Calculated properties

## LiAg3Ga20S32 in I-42m
DFT-HSE06 results
volume of the unit cell (Z = 2): 2466 Å³

## beta-VTeO4 in P21/c
DFT-r2SCAN results
volume of the unit cell: 324.5 Å³
number of atoms in the cell: 24
volume per atom: 13.52 Å³